Computed values

HSE06+SOC predicts that n-type carriers in K₂B₂S₇ (space group C2/c) has a Seebeck coefficient at 900 K (doping 1e+18 per cm³) of -727 μV/K, a Seebeck coefficient at 900 K (doping 1e+19 per cm³) of -529 μV/K, a Seebeck coefficient at 900 K (doping 1e+20 per cm³) of -331 μV/K and a Seebeck coefficient at 900 K (doping 1e+21 per cm³) of -135 μV/K.
r2SCAN+rVV10 predicts that HgSn₂Bi₂ (space group P4/mbm) has an absorption of a small sphere in water (400 to 700 nm) of 7.8 μm²/μm³ and an absorption of a small sphere in water (700 to 1350 nm) of 2.8 μm²/μm³.